Simulation summary

| Compound | Space group | Case | Functional | Remark | Result | experiment |
|---|---|---|---|---|---|---|
| Nb3Ru4Al | R-3m | at the lattice parameters of Nb3Ru4In | r2SCAN meta-GGA | doubtful: the average over energy may be far from the value at the Fermi level itself, and can even change the other way | DOS within ~0.2 eV of EF 0.994 states/eV per atom | - |
| RuP3O9 | P-1 | - | r2SCAN meta-GGA | - | hole eff. mass (a direction) 4.8 m_0 | - |
| TiTa2VC3 | R3m | - | AM05 | - | DOS within ~0.2 eV of EF 0.630 states/eV per atom | - |
| pyrochlore Tm2Ru2O7 | - | - | PBEsol+U | - | static relative permittivity 20.1 | - |
| AgCuNiSn | R-3m | neutral tin monovacancy (next to 6 Cu and 2 Ni), 32 atoms/cell | DFT (PBEsol) | - | DOS within ~0.4 eV of EF 0.418 states/eV per atom | - |
| ThRhSn | P-62m | - | r2SCAN meta-GGA | - | tin 5s occupation number per atom 1.3; occupied Sn 5s band center relative to the Fermi level -8.08 eV; tin 5p occupation number per atom 2.7; occupied Sn 5p band center relative to the Fermi level -3.14 eV | - |
| BiMnGaO5 | Pbam | (001) face, top layer a half layer of Bi2O2, then MnO2, from the bulk band edges | HSE06 hybrid DFT | - | surface ionization energy 5.34 eV | - |
| spinel Sn3N4 | Fd-3m | N vacancy, in equilibrium with the phases into which the crystal would decompose | r2SCAN with HSE06 band edges | - | defect formation energy at the valence band maximum (q = +3) -1.59 eV; defect formation energy at the valence band maximum (q = +2) -1.01 eV; defect formation energy at the valence band maximum (q = +1) -0.26 eV; defect formation energy at the valence band maximum (q = 0) 1.37 eV | - |
| TaNbSe4 | P-6m2 | - | r2SCAN+rVV10 | - | saturation magnetization 0.14 T; spin polarization of the density of states at the Fermi level -39 % | - |
| TaW3Mo4 | Pmmm | -1.5% biaxial strain in the (100) plane | r2SCAN meta-GGA | doubtful | E_strain 13.28 meV/atom | - |
| Pd2Ga3 | P-3m1 | - | r2SCAN meta-GGA | - | ρa(300 K) 16 uOhm cm; ρ (I ∥ c) at 300 K 26 uOhm cm | - |
| LiAg2Bi3Se6 | C2/m | - | r2SCAN+rVV10 | - | silver 4d occupation number per atom 9.9; centroid of the occupied Ag 4d PDOS (E_VBM = 0) -3.64 eV; bismuth 6s occupation number per atom 2.0; centroid of the occupied Bi 6s PDOS (E_VBM = 0) -10.63 eV; bismuth 6p occupation number per atom 2.3; selenium 4p occupation number per atom 4.7 | - |
| cubic GaP(110) on top of rhombohedral BiI3(01-12), coincidence cell 3 | - | - | r2SCAN+rVV10 | - | work of separation 0.306 J m-2; closest atomic contact across the interface 2.46 Å; interface dipole 0.236 eV | - |
| MgRh2 | Cm | - | r2SCAN meta-GGA | - | R at λ = 450 nm 66 %; R at λ = 550 nm 68 %; R at λ = 633 nm 69 %; R at λ = 650 nm 69 % | - |
| Ba2Au | Fd-3m | - | DFT (PBEsol) | - | polycrystalline Poisson's ratio ν (Hill average) 0.305; aggregate compressional wave velocity VP 1.904 km/s; vt (polycrystal) 1.007 km/s; Debye temperature from elastic wave velocities 92.66 K | - |
| B1 LaTe | - | - | r2SCAN+rVV10 | - | DOS at EF 0.69 per eV per atom | - |
| Ti3Nb2In2 | C2/m | - | r2SCAN meta-GGA | - | site-projected magnetic moment of Nb 0.16 μ_B | - |
| ordered SnTe0.75S0.25 | R-3m | - | r2SCAN+rVV10 | - | bulk modulus K 50 GPa | - |
| kyanite (Al2SiO5) | - | temperature: 300 | Boltzmann equation in PET-MAD, on a structure that the potential relaxed and DFT didn't | - | Tr(κL)/3 at 300 K (BTE, ML interatomic potential) 21.16 W m-1 K-1; maximum directional lattice thermal conductivity κ_lat at T = 300 K (BTE with MLIP force constants) 23.71 W m-1 K-1; κL along the lowest-κ direction at 300 K (MLIP, BTE) 19.34 W m-1 K-1; max-to-min anisotropy ratio of the phonon thermal conductivity at 300 K from BTE calculations with a machine-learned force field 1.23; average lattice thermal conductivity without isotope scattering at 300 K from the Boltzmann transport equation with a machine-learned interatomic potential 21.19 W m-1 K-1; mode-averaged relative phonon linewidth ⟨Γ/ω⟩ (MLFF + BTE, 300 K) 0.81 % | thermal conductivity 14.1 W/(m K) (kyanite, 298 K, mean over directions, natural) |
| Ag3MgF6 | P21/c | - | r2SCAN meta-GGA | - | elastic shear modulus 17 GPa; elastic modulus (E) 47 GPa | - |
| Sr3ScTa2O9 | P-3m1 | - | r2SCAN meta-GGA | - | EFG tensor eigenvalue Vzz for Sc -0.32 ×10²¹ V/m²; Sc quadrupolar asymmetry parameter ηQ 0.00; unsigned quadrupole coupling constant (QCC) of Sc 1.72 MHz; highest NQR transition frequency for Sc 0.368 MHz; EFG tensor eigenvalue Vzz for Ta 0.97 ×10²¹ V/m²; Ta quadrupolar asymmetry parameter ηQ 0.00 | - |
| ScCr6Si6 | P6/mmm | - | r2SCAN meta-GGA | - | free-carrier plasma energy without interband screening 4.15 eV; smallest principal Drude plasma energy ħω_p 3.64 eV; lowest plasmon energy 20.17 eV; solar absorptance of an opaque sample 45 %; fraction of daylight transmitted by a 10-nm-thick film 25 %; hyperbolic bandwidth 0.00 eV | - |
| Sc2NiCu | Fm-3m | - | r2SCAN meta-GGA | - | elastic shear modulus 43.0 GPa; elastic modulus (E) 114 GPa; Poisson's ratio (μ) 0.32; density 5.42 g cm⁻³; K 106 GPa; universal elastic anisotropy (AU) 0.02 | - |
| Ba2LaTaO6 | C2/m | - | r2SCAN meta-GGA | - | lowest Γ-point phonon frequency excluding acoustic modes (imaginary reported as negative) 62.25 cm⁻¹ | - |
| Y4AlSi3 | Pmm2 | - | r2SCAN meta-GGA | - | yttrium 4d occupation number per atom 2.1; occupied Y 4d band center relative to the Fermi level -1.88 eV; aluminum 3p occupation number per atom 2.3; occupied Al 3p band center relative to the Fermi level -2.23 eV; silicon 3p occupation number per atom 3.0; occupied Si 3p band center relative to the Fermi level -2.84 eV | - |
| BaYGaS4 | P2_1/m | hole-type charge carriers | r2SCAN with spin–orbit coupling | - | 300 K Seebeck coefficient when doped to 1e+18 carriers per cubic centimeter 559 uV/K; 300 K Seebeck coefficient when doped to 1e+19 carriers per cubic centimeter 363 uV/K; 300 K Seebeck coefficient when doped to 1e+20 carriers per cubic centimeter 180 uV/K; 300 K Seebeck coefficient when doped to 1e+21 carriers per cubic centimeter 43 uV/K | - |
| a-(Al2O3)0.333(SiO2)0.485(Sc2O3)0.182 | - | - | HSE06 hybrid DFT | a learned potential made the glass | computed Eg including tail states 5.594 eV | - |
| RhPdZnGa | F-43m | - | r2SCAN meta-GGA | - | DOS at EF 0.46 per eV per atom | - |
| Sn4SbTe5 | I4/mmm | - | r2SCAN+rVV10 | - | net magnetization 0.00 μB per atom | - |
| In3BAs3Sb | Pmm2 | - | r2SCAN+D4 | doubtful: it includes the strain energy of another functional's geometry | E_form -0.04 eV/atom | - |
| ScCrO3 | Pnma | (001) face, top layer 2 O, then O, from the bulk band edges | HSE06 hybrid DFT | - | surface ionization energy 6.44 eV | - |
| Ti2CuZn | P4/mmm | - | r2SCAN meta-GGA | - | mean Bader atomic volume of titanium 11.6 Å³; mean Bader atomic volume of copper 17.6 Å³; mean Bader atomic volume of zinc 18.9 Å³ | - |